compound  symmetry  case  experimental value  theory  remark  result
SrMg2Cu  Cmcm  -  -  r2SCAN meta-GGA  -  calculated energy band gap 0.0 eV
AlP (110)/SiGe (110) interface, coincidence cell 2  -  -  -  r2SCAN+rVV10 with HSE06 band edges  this method missed its lab check  valence-band offset (AlP minus SiGe) -1.52 eV; conduction-band offset (AlP minus SiGe) -0.26 eV
HfO$_6$Se$_2$  P2$_1$/c, No. 14  -  -  r2SCAN+SOC  -  bandgap (r2SCAN, SOC included) 4.64 eV
amorphous Al$_2$O$_3$ with a crystalline CuMo metal gate, with 4.5 O/nm² at the interface  -  -  -  r2SCAN with HSE06 band edges  a learned potential made the glass; doubtful  φ$_{Bp}$ 3.649 eV
RuTa$_3$  Pm$\bar{3}$n, No. 223  -  -  r2SCAN meta-GGA  -  Drude plasma frequency 4.60 eV; Fermi velocity v$_F$ (rms) 4.66 ×10⁵ m/s; product of resistivity and mean free path 11.5 ×10⁻¹⁶ Ω m²
ordered CuGaSe$_{0.5}$S$_{1.5}$  C2, No. 5  -  -  r2SCAN meta-GGA  -  centroid of the occupied Se 4p PDOS (E$_{VBM}$ = 0) -3.76 eV; n(S 3p) per atom summed over filled states 4.7; centroid of the occupied S 3p PDOS (E$_{VBM}$ = 0) -4.38 eV
rutile O$_2$Sn  P4$_2$/mnm, No. 136  -1.5% (100) biaxial strain  unstrained O2Sn (P42/mnm): electron mass 0.3 m_e (density-of-states)  r2SCAN meta-GGA  -  m$_e$* 0.23 m₀
Ag$_4$N$_2$O$_2$S  Pna2$_1$, No. 33  -  -  r2SCAN shifted to the HSE06 gap  -  calculated excess of the optical onset over the energy gap 0.73 eV; photon energy hν at the 10 per micron onset of direct absorption 2.98 eV; direct absorption coefficient at 589 nm 0.20 per μm; limiting efficiency of a 0.5-micrometre-thick solar cell based on the direct absorption spectrum 11.0 %
CuO$_6$V$_2$  C2, No. 5  -  -  a test of r2SCAN+U's magnetic order (no splitting calculated)  not an altermagnet  mean altermagnetic spin-splitting energy calculated with the HSE06 hybrid functional 0.000 eV
LaNi2Si2O  I4/mmm  -  -  r2SCAN meta-GGA  -  mass per unit volume 6.26 g cm⁻³; E$_{compound}$ − E$_{competing}$ phases 211 meV/atom; cohesion energy 5.50 eV/atom; electronic DOS g(E$_F$) 0.56 per eV per atom
Sc6IrAs2  P-62m  -  -  r2SCAN meta-GGA  -  net spin moment 0.4 μB/atom
As$_3$AuIr$_4$La$_2$  P$\bar{4}$m2, No. 115  -  -  r2SCAN meta-GGA  -  CIE L* 75; CIELAB a* -1; b* -1; CIELAB chroma C* 1
C10H22Cl2CuN2O8S2  P-1  -  -  r2SCAN+rVV10  -  Bader partial charge averaged over Cl sites 3.29 e
Pr3RuI3  P21/m  -  -  r2SCAN+rVV10  -  Drude plasma frequency 0.35 eV; Fermi velocity v$_F$ (rms) 1.47 ×10⁵ m/s; product of resistivity and mean free path 663 ×10⁻¹⁶ Ω m²; minimum plasma frequency 0.19 eV; maximum Drude plasma frequency 0.52 eV; resistivity × MFP along the best axis 322 ×10⁻¹⁶ Ω m²
AuPt  Pm$\bar{3}$m, No. 221  -  -  r2SCAN meta-GGA  -  mass per unit volume 19.80 g cm⁻³; avg. NN distance r$_{NN}$ 2.775 angstrom; lattice parameter a 3.204 angstrom; average distance from the Pt site to its 8 nearest neighbors 2.775 angstrom
Ga$_7$Ni$_3$  Im$\bar{3}$m, No. 229  -  -  r2SCAN meta-GGA  -  Drude plasma frequency 4.90 eV; Fermi velocity v$_F$ (rms) 8.18 ×10⁵ m/s; product of resistivity and mean free path 17.3 ×10⁻¹⁶ Ω m²
ordered Cd$_{0.8}$Zn$_{0.2}$Te  R3m, No. 160  temp. 300 K  -  r2SCAN+rVV10  -  wavenumber below which vibrational modes carry 50% of the heat current 25 1/cm; wavenumber below which vibrational modes carry 90% of the heat current 60 1/cm
Co$_2$CrRh$_9$  P4/mmm, No. 123  -  -  r2SCAN meta-GGA  -  V/N 13 Å³ per atom
GeIrY$_2$  P2$_1$/m, No. 11  -  -  r2SCAN meta-GGA  -  spectral reflectance R(λ) at 450 nm 43 %; spectral reflectance R(λ) at 550 nm 47 %; spectral reflectance R(λ) at 633 nm 51 %; spectral reflectance R(λ) at 650 nm 51 %
Cu$_2$Mg$_2$Sb$_4$Sr$_3$  P$\bar{3}$m1, No. 164  -  -  r2SCAN+rVV10 shifted to the HSE06 gap  -  calculated excess of the optical onset over the energy gap 0.95 eV; photon energy hν at the 10 per micron onset of direct absorption 2.42 eV; direct absorption coefficient at 589 nm 6.5 per μm; limiting efficiency of a 0.5-micrometre-thick solar cell based on the direct absorption spectrum 9.2 %
Ca3P4O13  C2/c  -  -  r2SCAN meta-GGA  -  n-type DOS effective mass 0.52 m₀; effective density of states in the conduction band at 300 K 9.5e+18 cm⁻³; energy of the next conduction band above the lowest one 0.98 eV; effective hole mass 13 m₀; m*$_{DOS}$,h 11 m₀; VB effective density of states at 300 K 9.3e+20 cm⁻³
Al$_2$WZn  I$\bar{4}$m2, No. 119  at 10 GPa  -  r2SCAN meta-GGA  without LO-TO splitting  highest Γ-point phonon frequency 400 1/cm
Ga$_5$HfRu  P4/mmm, No. 123  -  -  r2SCAN meta-GGA  -  real part of the dielectric function at 633 nm 0.81; imaginary part of the dielectric function at 633 nm 19
AsInSZn  R3m, No. 160  -  -  r2SCAN meta-GGA  -  r2SCAN-BTE phonon thermal conductivity at 300 K, maximised over all directions 7.63 W/(m·K)
FeMo$_2$NaO$_8$  C2/c, No. 15  -  -  r2SCAN+U  -  vibrational free energy F$_{vib}$ at T = 50 K 69 meV/atom; vibrational free energy F$_{vib}$ at T = 100 K 66 meV/atom; vibrational free energy F$_{vib}$ at T = 200 K 55 meV/atom; vibrational free energy F$_{vib}$ at T = 298 K 36 meV/atom; vibrational free energy F$_{vib}$ at T = 600 K -58 meV/atom; vibrational free energy F$_{vib}$ at T = 1000 K -238 meV/atom
SrScAu2Ga2  P-3m1  -  -  DFT (PBEsol)  -  mass per unit volume 8.746 g cm⁻³; avg. NN distance r$_{NN}$ 2.781 angstrom; lattice parameter a 4.477 angstrom; lattice parameter c 7.284 angstrom; average distance from the Sc site to its 12 nearest neighbors 2.946 angstrom
film of KMgF$_3$ (100) on SrF$_2$ (110)  -  -  -  r2SCAN+rVV10  -  separation work 1.13 J/m²; d$_{min}$ (film–substrate) 2.02 angstrom; interface dipole Δ 1.50 eV
CGe$_3$Si$_4$  P3m1, No. 156  -  -  DFT (PBEsol)  -  lowest optical-branch frequency at the BZ center (negative for an imaginary mode) 58.16 1/cm
MoRu$_2$  P6$_3$/mmc, No. 194  -  -  r2SCAN meta-GGA  -  resistivity–mean free path product along the worst axis 10.7 ×10⁻¹⁶ Ω m²
CrMn$_2$Te$_6$Tl$_3$  C2/m, No. 12  -  -  r2SCAN+rVV10  -  N(E$_F$) with SOC 0.38 per eV per atom
CuHfTiZn  P4mm, No. 99  at the lattice parameters of HfTiAuCu  -  optB88-vdW  -  density of states N(E) averaged over approximately E$_F$ ± 0.2 eV 0.431 states/eV per atom; average v$_F$ 4.190 10⁵ m/s
AuCuS$_3$Se  P2$_1$/m, No. 11  (001) facet, 22.9 Å slab  -  HSE06 hybrid DFT  -  calculated lowest direct bandgap 1.661 eV